Calculated properties

Q: What does DFT-PBEsol give for MAX-phase V2GaN?
A: The density of states within about 0.4 eV of the Fermi level is 0.752 states/eV per atom.

Q: What does DFT-PBE give for CuAl2Se4 (Fd-3m) (remark: doubtful)?
A: The density of states within about 0.4 eV of the Fermi level is 0.479 states/eV per atom.